Computed values

Cu2PtC6N8H6 (P-3m1), neutral vacant hydrogen site, 69-atom cell; r²SCAN+D3(BJ); mean radial displacement of the defect's first coordination shell (positive outward) -0.050 Å; displacement d_max of the most displaced host atom 0.921 Å
LaHBr2 (P6_3/mmc), neutral vacant hydrogen site, 32-atom cell; r²SCAN+D3(BJ); mean radial displacement of the defect's first coordination shell (positive outward) 0.027 Å; displacement d_max of the most displaced host atom 0.033 Å
SrAuBi intermetallic (F-43m), neutral bismuth on the gold site, 24-atom cell; DFT (r2SCAN); mean radial displacement of the defect's first coordination shell (positive outward) 0.179 Å; displacement d_max of the most displaced host atom 0.213 Å
CsCdN3O6 (R3), neutral N vacancy, 33-atom cell; hybrid DFT (HSE06); mean radial displacement of the defect's first coordination shell (positive outward) -0.609 Å; displacement d_max of the most displaced host atom 0.986 Å
CrRu2Co intermetallic (P4/mmm), neutral vacant cobalt site, 32-atom cell; DFT (r2SCAN) (remark: doubtful); mean radial displacement of the defect's first coordination shell (positive outward) -0.011 Å; displacement d_max of the most displaced host atom 0.027 Å
titanium molybdenum germanide TiMo2Ge6 (C222), neutral titanium on the germanium site (next to 5 Ge, 2 Mo and 3 Ti), 36-atom cell; DFT (r2SCAN); mean radial displacement of the defect's first coordination shell (positive outward) 0.001 Å; displacement d_max of the most displaced host atom 0.106 Å
Mg3RhAg2 intermetallic (P-3m1), neutral vacant rhodium site, 48-atom cell; DFT (r2SCAN); mean radial displacement of the defect's first coordination shell (positive outward) 0.029 Å; displacement d_max of the most displaced host atom 0.051 Å
Ca4Zn3In intermetallic (I4/mmm), neutral vacant zinc site (site 2 of 2), 32-atom cell; DFT (r2SCAN); mean radial displacement of the defect's first coordination shell (positive outward) 0.026 Å; displacement d_max of the most displaced host atom 0.095 Å